Computed values

| Crystal | Space group | Method | Result |
|---|---|---|---|
| tetragonal RhSiY | P4/nmm, no. 129 | DFT (r2SCAN) | unit cell volume (6 atoms) 112.8 Å³ |
| tetragonal BaNbO6PbZr | P4mm, no. 99 | SevenNet-0 (machine-learned potential) | unit cell volume (10 atoms) 147.3 Å³; volume per atom 14.73 Å³ |